Computed values

Within r2SCAN with HSE06 band edges, a film of crystalline Mo3VN4 on a-ZrO2, interfacial oxygen 7 nm⁻² (remark: a learned potential made the glass; doubtful) is found to have a hole barrier of 3.70 eV.
tetragonal Ir2 Mg1 W1 (space group No. 123) was studied in r²SCAN, where its unscreened plasma energy of free electrons equals 6.89 eV, its least unscreened plasma energy over polarisations equals 6.65 eV, its plasmonic quality −ε1/ε2 at 633 nm equals 0.06, its sunlight absorbed by an opaque piece equals 38 %, its daylight through a 10 nm film equals 18 % and its width of hyperbolic range equals 0.00 eV.
Within HSE06 with spin–orbit coupling, n-type carriers in tetragonal Ag1 Ga1 Sn1 Te4 (space group No. 82) is found to have a Seebeck coefficient at 300 K (doping 1e+18 per cm³) of -379 μV/K, a Seebeck coefficient at 300 K (doping 1e+19 per cm³) of -191 μV/K, a Seebeck coefficient at 300 K (doping 1e+20 per cm³) of -68 μV/K and a Seebeck coefficient at 300 K (doping 1e+21 per cm³) of -41 μV/K.
Within r2SCANh, Sn4GePI (space group Fdd2) is found to have a theoretical least direct gap of 1.10 eV, a density of 5.55 g/cm³ and an energy above competing phases of 104 meV/atom.
Within r²SCAN, rhombohedral Pb3 Si5 (space group No. 160) is found to have a density of 5.827 g/cm³, a mean distance to the nearest neighbour of 2.549 Å, a lattice constant a of 4.243 Å, a lattice constant c of 41.78 Å and a mean distance from the Pb site to its 4 nearest neighbours of 2.643 Å.
Within r²SCAN, orthorhombic Hf1 Mo1 Nb1 (space group No. 38) is found to have a resistivity times mean free path along worst axis of 37.2 ×10⁻¹⁶ Ω m².
Within r²SCAN, Ca as a dilute alloying solute in hexagonal Cr1 Nb4 S8 (space group No. 194) (remark: it replaces Cr) is found to have a heat of solution at saturation of 1.35 eV and a change of volume of 19.1 Å³ per solute atom.
Within r²SCAN, InCr3Se3 (space group P63/m) is found to have a field gradient Vzz (In) of 2.50 ×10²¹ V/m², a field gradient's asymmetry (In) of 0.07, a quadrupole coupling size (In) of 46.8 MHz, a highest NQR line (In) of 7.79 MHz, a field gradient Vzz (Cr) of -2.59 ×10²¹ V/m² and a field gradient's asymmetry (Cr) of 0.80.
Within r2SCAN+U, orthorhombic Cs1 F6 Mg1 Pu1 (space group No. 74) is found to have a volume of 16.9 Å³ per atom.
orthorhombic Ba3 Ga8 (space group No. 71) was studied in r²SCAN, where its mean Bader basin volume (Ba) equals 28.1 Å³ and its mean Bader basin volume (Ga) equals 25.0 Å³.
Within HSE, tetragonal Hg1 Mg2 Se5 Zn2 (space group No. 119) is found to have an electronic permittivity of 5.74, a refractive index of 2.40, a birefringence of 0.061, a reflectance below the gap of 0.169 and an electronic polarisability of 36.7 Å³ per formula unit.
tetragonal Ca1 N2 (space group No. 139) was studied in r²SCAN, where its mean Bader basin volume (Ca) equals 11.8 Å³ and its mean Bader basin volume (N) equals 13.4 Å³.
Within r²SCAN, triclinic Ba1 Bi1 O5 V1 (space group No. 2) is found to have a highest polar longitudinal frequency of 912 cm-1.
Within r²SCAN, tetragonal Ba1 Pd2 Zn2 (space group No. 139) is found to have an interband ε2 (0.5 eV) of 42, an interband ε2 (0.75 eV) of 36, an interband ε2 (1 eV) of 24, an interband ε2 (1.25 eV) of 19, an interband ε2 (1.5 eV) of 17 and an interband ε2 (2 eV) of 16.
tetragonal Ge2 Hf5 Sn1 (space group No. 140) was studied in r²SCAN, where its electrons per atom (filled shells, Ge 4s) equals 1.3, its band centre from the Fermi level (filled shells, Ge 4s) equals -9.18 eV, its electrons per atom (filled shells, Ge 4p) equals 3.0 and its band centre from the Fermi level (filled shells, Ge 4p) equals -3.16 eV.
orthorhombic Al1 B2 Co2 (space group No. 65) was studied in r²SCAN, where its interband ε2 (0.5 eV) equals 54, its interband ε2 (0.75 eV) equals 36, its interband ε2 (1 eV) equals 23, its interband ε2 (1.25 eV) equals 17, its interband ε2 (1.5 eV) equals 15 and its interband ε2 (2 eV) equals 11.
glassy Se0.49Ge0.36Ga0.09As0.06 was studied in r2SCAN with HSE06's shift (remark: a learned potential made the glass), where its refractive index at 1550 nm equals 3.310.
Within r²SCAN, FeCo4Ga5 (space group P4/mmm) is found to have a bulk modulus of 162 GPa.
LuRuZn4 (space group F-43m) was studied in r²SCAN, where its volume equals 14.9 Å³ per atom.
Ba4InNb3O12 (space group Im-3m) was studied in r²SCAN, where its mean Bader charge (Ba) equals 1.58 e, its mean Bader charge (In) equals 1.98 e, its mean Bader charge (Nb) equals 2.59 e and its mean Bader charge (O) equals -1.34 e.
Within HSE, aluminum replacing germanium (Al_Ge) in monoclinic Ca1 Ge2 Mg1 O6 (space group No. 15) is found to have a transition level above valence band (+2/+1) of 0.50 eV, a transition level below conduction band (+2/+1) of 4.67 eV, a transition level above valence band (+1/0) of 0.92 eV, a transition level below conduction band (+1/0) of 4.25 eV, a transition level above valence band (0/-1) of 1.34 eV and a transition level below conduction band (0/-1) of 3.83 eV.
Within r2SCAN+rVV10, a cubic SrPd2(100)/fcc Cu(100) stack, fit 3 is found to have a work of separation of 2.46 J/m², a shortest distance across of 2.46 Å and a contact potential of -0.678 eV.
Within r²SCAN, tetragonal In4 Pd1 Zr3 (space group No. 123) is found to have an electrons per atom (filled shells, Zr 4d) of 3.1, a band centre from the Fermi level (filled shells, Zr 4d) of -1.58 eV, an electrons per atom (filled shells, Pd 4d) of 9.4, a band centre from the Fermi level (filled shells, Pd 4d) of -3.24 eV, an electrons per atom (filled shells, In 5s) of 1.0 and a band centre from the Fermi level (filled shells, In 5s) of -6.25 eV.
Within r²SCAN, tetragonal O4 Sn1 Ti1 (space group No. 119) ((001) biaxial strain, ε = +1.5%) is found to have a lowest optical phonon at the zone centre (negative if imaginary) of 61.29 cm⁻¹, a mean lattice thermal conductivity at 300 K of 7.031 W/(m K), a lattice thermal conductivity across the c axis at 300 K of 8.807 W/(m K), a lattice thermal conductivity along the c axis at 300 K of 3.478 W/(m K) and a mean lattice thermal conductivity at 300 K with a single isotope of each element of 7.075 W/(m K).